Computed values

- C₁₈H₃₂CdN₆O₈ in C2: r²SCAN+rVV10 unit cell volume 1196 Å³, number of formula units Z 2
- SrFeO2 in P4/mmm: CHGNet 0.3.0 (machine-learned potential) unit cell volume 57.63 Å³, number of atoms in the cell 4
- YScSb in P4/nmm: PBEsol unit cell volume 148.4 Å³, number of atoms in the cell 6, volume per atom 24.73 Å³
- AmS₂Br₂ in C2/m: r²SCAN+rVV10 unit cell volume 595.4 Å³, number of atoms in the cell 20, volume per atom 29.77 Å³
- Pd₂GeSi in Pmn2₁: PBEsol unit cell volume 121.5 Å³, number of formula units Z 2
- Li₂MgGeO₄ in Pc: r2SCAN unit cell volume (16 atoms) 173.6 Å³, volume per atom 10.85 Å³
- Ir2CuTa in Fm-3m: MS0 unit cell volume 226.8 Å³, number of formula units Z 4
- Cu2HgSiS4 in Pmn21: HSE06 unit cell volume (16 atoms) 312.6 Å³, volume per atom 19.54 Å³
- Cs₂TiWI₆ in P3̄m1: PBE unit cell volume 393.6 Å³, number of atoms in the cell 10, volume per atom 39.36 Å³
- ZrWSSe3 in P3m1: PBE+D3(BJ) unit cell volume (6 atoms) 127.5 Å³
- Ti₄N₅ in C2/m: r2SCAN unit cell volume 185.9 Å³, number of formula units Z 2
- Ca₃Pd₃Ge in Cmcm: r2SCAN unit cell volume (28 atoms) 618.8 Å³, volume per atom 22.10 Å³
- Co₂IrAl₄ in R3̄m: MACE-MPA-0 (machine-learned potential) unit cell volume (hexagonal axes, Z = 3) 283.9 Å³
- A15 Mo₃Ge: MACE-MPA-0 (machine-learned potential) unit cell volume (Z = 2) 122.6 Å³, volume per atom 15.32 Å³
- In₄N₃P in P3m1: PBEsol unit cell volume (8 atoms) 141.0 Å³, volume per atom 17.63 Å³
- perovskite YbGaO₃: r2SCAN unit cell volume 215.6 Å³, number of atoms in the cell 20
- CsNO₃ in R32: HSE06 unit cell volume (hexagonal axes) 355.7 Å³, number of formula units Z 3
- Tl₂Te in R3̄m: HSE06+D3 unit cell volume (hexagonal axes, Z = 3) 313.6 Å³
- SrPd₂Sb₂ in P4/nmm: r²SCAN+rVV10 unit cell volume (10 atoms) 231.2 Å³, volume per atom 23.12 Å³
- Cd₃Ga₂Te₂O₁₂ in I4₁/acd: r2SCAN unit cell volume (Z = 8) 1935 Å³
- CsLiOsO4 in I-4: MACE-MPA-0 (machine-learned potential) unit cell volume (14 atoms) 299.3 Å³, volume per atom 21.38 Å³
- Cu₂CdSiS₄ in I4̄: r²SCAN+rVV10 unit cell volume (16 atoms) 302.7 Å³
- h-TiAl₂: AM05 unit cell volume (Z = 4) 186.6 Å³
- Ba₂SrCaCl₈ in I4/mmm: r2SCAN unit cell volume 715.9 Å³, number of atoms in the cell 24
- Ni2CoAl3 in P3m1: HSE06 unit cell volume (6 atoms) 78.12 Å³
- Rb₂Sn₂O₃ in R3̄m: MACE-MPA-0 (machine-learned potential) unit cell volume (hexagonal axes) 533.0 Å³, number of atoms in the cell 21
- TiWO₅ in I4mm: optB88-vdW unit cell volume 246.9 Å³, number of atoms in the cell 14
- β1-K₂ThF₆: PBEsol unit cell volume 141.4 Å³, number of atoms in the cell 9, volume per atom 15.71 Å³
- Ti₆NbAlC₄ in P6̄m2: PBEsol unit cell volume 150.5 Å³, number of formula units Z 1
- ScPdNi₄ in F4̄3m: SevenNet-0 (machine-learned potential) unit cell volume (Z = 4) 311.4 Å³
- Al₅O₆ in C2/m: r2SCAN unit cell volume (44 atoms) 503.4 Å³, volume per atom 11.44 Å³
- MoF₃ in R3̄c: LDA (remark: not the ground state; doubtful: it relaxed to a cell whose proportions differ from the given one's by over 8%) unit cell volume (hexagonal axes) 302.3 Å³, number of formula units Z 6